First-principles data

rhombohedral CaCdZn5Se7 (R3m, rhombohedral) by DFT-r2SCAN -> volume of the unit cell (hexagonal axes) 1051 Å³, number of formula units Z 3
monoclinic MgSbSe2I (C2/m, monoclinic) by vdW-DF -> volume of the unit cell (Z = 4) 620.8 Å³, volume per atom 31.04 Å³